Crystal  Space group  Method  Volume of the conventional unit cell [Å³]  Number of atoms in the cell  Volume per atom [Å³]
hexagonal La17 Sc1 Si18 Zn18  P-62m  DFT (r2SCAN)  1206  54  22.33